DFT results

When an O dopant on a S site (O_S) in arsenopyrite-type RuSbS (optimal growth conditions for forming the defect) is calculated with r2SCAN with HSE06 band edges (remark: further charges may be stable), the defect formation enthalpy with the Fermi energy at midgap is 1.44 eV. We ran r2SCAN on Pu3O8 [Cmcm] and found that its magnetization is 0.55 T. When RbEu2I5 [P21/c] is calculated with r2SCAN+rVV10, the average Bader charge of Rb is 0.83 e, the average Bader charge of Eu is 1.48 e and the average Bader charge of I is -0.76 e. We ran r2SCAN on WFeB2 [Amm2] and found that its elastic stiffness constant C44 is 180 GPa, its elastic stiffness constant C55 is 182 GPa and its elastic stiffness constant C66 is 232 GPa.